Calculations on chalcopyrite ZnSnAs2 (I-42d) with LAK yield an elastic tensor component C$_{33}$ of 92.1 GPa, an elastic tensor component C$_{44}$ of 46.4 GPa and an elastic tensor component C$_{66}$ of 46.1 GPa.
Calculations on Sn on Sb's site in orthorhombic Sb2Se3 (Pnma) (site 4c at 0.03 0.25 0.24) with r²SCAN+rVV10 with HSE06 band edges (remark: further charges may be stable; The perfect crystal gains by a distortion that a defect or a carrier set off in another calculation, so it is probably unstable at 0 K, and these numbers are for the undistorted form) yield an unpaired electron number in the q = 0 state of 1 and an unpaired electron number in the q = -1 state of 0.00.
With r²SCAN+rVV10, we obtain for VB$_2$(10$\bar{1}$2) [P6/mmm]/NiF$_2$(100) [P4$_2$/mnm] a smallest cross-interface atomic separation of 1.93 Å and an interface dipole (ID) of -1.91 eV.
With r²SCAN with HSE06 band edges, we obtain for interstitial B in PKU-5 (Al4B6O15) (in the growth that favours it most) (remark: further charges may be stable) a defect formation energy at mid-gap of 3.69 eV.
With DFT-r2SCAN, we obtain for kagome-staircase nickel orthovanadate an E$_f$ of -2.0 eV atom⁻¹.
Calculations on CsLaMo2O8 (P-3m1) with DFT-r2SCAN (remark: without LO-TO splitting) yield a top zone-centre optical mode of 961 cm⁻¹.
Calculations on TiN(001)/Si(001) interface with interstitial H (0.67×10¹⁴/cm²) with DFT-r2SCAN (remark: an idealized interface; this method failed its lab check) yield a ΔΦ$_{Bn}$ (doped − undoped) of -0.02 eV.
With DFT-r2SCAN, we obtain for the Mössbauer hyperfine parameters of 121Sb in Au$_6$SbSn$_2$ (No. 12) a δ(Sb) relative to InSb of -2.81 mm/s, a Sb Mössbauer quadrupole coupling constant e²qQ of 3.30 mm/s, an electric field gradient (EFG) V$_{zz}$ at antimony nuclei of -7.52 ×10²¹ V/m² and an EFG asymmetry (Sb) of 0.66.